Calculated properties

[r2SCAN + SOC] LaGaO3 (Pm-3m), conduction electrons: Seebeck coefficient at 900 K (doping 1e+18 per cm³) = -641 μV/K, Seebeck coefficient at 900 K (doping 1e+19 per cm³) = -444 μV/K, Seebeck coefficient at 900 K (doping 1e+20 per cm³) = -251 μV/K, Seebeck coefficient at 900 K (doping 1e+21 per cm³) = -93 μV/K
[r2SCAN meta-GGA] HfNi6Ga6 (C2/m), germanium atom occupying a gallium lattice site (GeGa) (site 3 of 3), 1 in every 12 substituted: density of states within about 0.4 eV of the Fermi level = 0.577 states/eV per atom